Calculated properties

Formula  Symmetry  Method  Result
K<sub>2</sub>NiI<sub>4</sub>  P-1  r²SCAN+U+rVV10  field gradient Vzz (Ni) 3.35 ×10²¹ V/m²; field gradient's asymmetry (Ni) 0.30; quadrupole coupling size (Ni) 13.1 MHz; highest NQR line (Ni) 6.67 MHz
Ag<sub>2</sub>BiGaS<sub>4</sub>  Pmn2<sub>1</sub>  r²SCAN  field gradient Vzz (Ga) 3.17 ×10²¹ V/m²; field gradient's asymmetry (Ga) 0.98; quadrupole coupling size (Ga) 13.1 MHz; highest NQR line (Ga) 7.53 MHz
Mn<sub>2</sub>C  P-31m  r²SCAN  field gradient Vzz (Mn) -3.29 ×10²¹ V/m²; field gradient's asymmetry (Mn) 0.31; quadrupole coupling size (Mn) 26.3 MHz; highest NQR line (Mn) 7.73 MHz
NaCaNpBr<sub>6</sub>  P-31c  r²SCAN+U  field gradient Vzz (Na) 0.037 ×10²¹ V/m²; field gradient's asymmetry (Na) 0.00; quadrupole coupling size (Na) 0.094 MHz; highest NQR line (Na) 0.047 MHz; field gradient Vzz (Ca) 0.42 ×10²¹ V/m²; field gradient's asymmetry (Ca) 0.00
SnTaV<sub>2</sub>O<sub>8</sub>  Cmmm  r²SCAN+U  field gradient Vzz (Sn) -9.40 ×10²¹ V/m²; field gradient's asymmetry (Sn) 0.78; field gradient Vzz (Ta) 18.5 ×10²¹ V/m²; field gradient's asymmetry (Ta) 0.51; quadrupole coupling size (Ta) 1414 MHz; highest NQR line (Ta) 295 MHz
ScTeCl  Pmmn  r²SCAN+rVV10  field gradient Vzz (Sc) 1.78 ×10²¹ V/m²; field gradient's asymmetry (Sc) 0.47; quadrupole coupling size (Sc) 9.46 MHz; highest NQR line (Sc) 1.98 MHz; field gradient Vzz (Te) 5.63 ×10²¹ V/m²; field gradient's asymmetry (Te) 0.82
Pd<sub>4</sub>Cu<sub>2</sub>Zn<sub>3</sub>  P-3m1  r²SCAN  field gradient Vzz (Cu) 1.58 ×10²¹ V/m²; field gradient's asymmetry (Cu) 0.00; quadrupole coupling size (Cu) 8.40 MHz; highest NQR line (Cu) 4.20 MHz
Y<sub>6</sub>CuSe<sub>5</sub>  C2/m  r²SCAN  field gradient Vzz (Cu) 0.71 ×10²¹ V/m²; field gradient's asymmetry (Cu) 0.72; quadrupole coupling size (Cu) 3.76 MHz; highest NQR line (Cu) 2.04 MHz
Mg<sub>2</sub>Ni<sub>2</sub>PtZn<sub>5</sub>  P4/mbm  r²SCAN  field gradient Vzz (Mg) -2.47 ×10²¹ V/m²; field gradient's asymmetry (Mg) 0.49; quadrupole coupling size (Mg) 11.9 MHz; highest NQR line (Mg) 3.42 MHz; field gradient Vzz (Ni) -1.09 ×10²¹ V/m²; field gradient's asymmetry (Ni) 0.40
NiPd<sub>3</sub>As<sub>8</sub>  R-3  r²SCAN  field gradient Vzz (Ni) -2.33 ×10²¹ V/m²; field gradient's asymmetry (Ni) 0.00; quadrupole coupling size (Ni) 9.11 MHz; highest NQR line (Ni) 4.55 MHz
AgIn3Te4  P-4m2  r²SCAN+rVV10  field gradient Vzz (Ag) -2.54 ×10²¹ V/m²; field gradient's asymmetry (Ag) 0.00
Pa<sub>2</sub>PI<sub>2</sub>  P-3m1  r²SCAN+rVV10  field gradient Vzz (P) 1.03 ×10²¹ V/m²; field gradient's asymmetry (P) 0.00; field gradient Vzz (I) 3.03 ×10²¹ V/m²; field gradient's asymmetry (I) 0.00; quadrupole coupling size (I) 50.4 MHz; highest NQR line (I) 15.1 MHz
Ti<sub>2</sub>TaAg  P4/mmm  r²SCAN  field gradient Vzz (Ti) 0.25 ×10²¹ V/m²; field gradient's asymmetry (Ti) 0.00; quadrupole coupling size (Ti) 1.52 MHz; highest NQR line (Ti) 0.326 MHz; field gradient Vzz (Ta) -3.23 ×10²¹ V/m²; field gradient's asymmetry (Ta) 0.00
YMg<sub>4</sub>Pt<sub>5</sub>  P4/mmm  r²SCAN  field gradient Vzz (Y) 1.34 ×10²¹ V/m²; field gradient's asymmetry (Y) 0.00
Ba<sub>2</sub>TiNbO<sub>6</sub>  Fm-3m  r²SCAN+U  field gradient Vzz (Ba) 0.00 ×10²¹ V/m²; field gradient Vzz (Ti) 0.00 ×10²¹ V/m²; field gradient Vzz (Nb) 0.00 ×10²¹ V/m²; field gradient Vzz (O) 1.53 ×10²¹ V/m²; field gradient's asymmetry (O) 0.00; quadrupole coupling size (O) 0.946 MHz
AgAl5Po8  C2  r²SCAN+rVV10  field gradient Vzz (Ag) 1.26 ×10²¹ V/m²; field gradient's asymmetry (Ag) 0.46